3R-S<sub>2</sub>Ta by r2SCAN+rVV10 → density-of-states mass of conduction electrons 3.1 m₀, effective density of states at the conduction band edge at room temperature 1.4e+20 cm^-3, energy separation to the next conduction band of the same spin 0.20 eV, hole eff. mass 1.5 m₀, hole DOS mass m<sub>dh</sub> 5.1 m₀, N<sub>V</sub> (300 K) 2.9e+20 cm^-3
ordered MgHf<sub>0.5</sub>Ti<sub>0.5</sub>Rh<sub>2</sub> [P4/mmm, tetragonal] by DFT-r2SCAN → free-carrier plasma frequency 2.49 eV, root-mean-square Fermi velocity 4.54 ×10⁵ m/s, ρλ 38.5 ×10⁻¹⁶ Ω m², smallest intraband plasma frequency 2.43 eV, maximum plasma frequency 2.60 eV, electrical resistivity times electron mean free path (ρ·λ) for transport along the best axis 35.7 ×10⁻¹⁶ Ω m²
ordered MgGeP<sub>1.5</sub>As<sub>0.5</sub> [Pm, monoclinic], uniaxial strain ε = -1% along [001] by DFT-r2SCAN → strain energy E<sub>s</sub> 0.564 meV/atom, longitudinal stress in uniaxial tension (+) or compression (−) -0.779 GPa
AlFe<sub>8</sub>TaZr<sub>2</sub> [R3m, rhombohedral] by r2SCAN + spin-orbit coupling → anisotropy constant K 1.90 MJ/m³, magnetic anisotropy ΔE 0.25 meV per magnetic atom, anisotropy field 4.5 T, magnetic hardness parameter κ 1.45, BH_max limit 225 kJ/m³, spin magnetisation 1.06 T
C<sub>8</sub>H<sub>8</sub>O<sub>2</sub>S<sub>2</sub> [P-1, triclinic] by r2SCAN+rVV10 → density-of-states mass of conduction electrons 5.3 m₀, effective density of states at the conduction band edge at room temperature 3.1e+20 cm^-3, spacing of the two lowest CBs 2.73 eV, hole eff. mass 5.6 m₀, hole DOS mass m<sub>dh</sub> 7.9 m₀, N<sub>V</sub> (300 K) 5.6e+20 cm^-3
BaNi<sub>2</sub>P<sub>2</sub> [I4/mmm, tetragonal] by DFT-r2SCAN → electron-phonon resistivity at 300 K 33.0 μΩ-cm
AgIn<sub>3</sub>P<sub>2</sub>Se<sub>2</sub> [P-4m2, tetragonal] by DFT-HSE06 → calculated energy gap 0.94 eV
Co<sub>4</sub>FeGa [C2/m, monoclinic] by DFT-r2SCAN → shear modulus of elasticity 86 GPa, tensile modulus 222 GPa